First-principles data

We ran r²SCAN on TaNb3Se6 (P6322) and found that its energy above hull is 42 meV/atom, its cohesive energy is 5.20 eV/atom, its density is 7.42 g/cm³ and its formation energy with spin-orbit coupling is -0.957 eV/atom.
We ran r²SCAN on Sc2In2S (R-3m) ([11-20] axis strained uniaxially by -1%) and found that its mean transverse strain is 0.249 %.
We ran r²SCAN+rVV10 on Tl2IrI2Br4 (C2/m) and found that its electron mass within layers is 1.7 m_e, its electron density of states mass is 2.2 m_e, its effective density of conduction states at 300 K is 8e+19 per cm³, its distance to the next conduction band of its spin is 0.01 eV, its hole mass is 1.4 m_e and its hole mass within layers is 1.3 m_e.
We ran r²SCAN on Fe3Ni6H8 (C2/m) and found that its density is 5.84 g/cm³, its energy above competing phases is 202 meV/atom, its cohesive energy is 3.43 eV/atom and its states at Fermi level is 0.43 per eV per atom.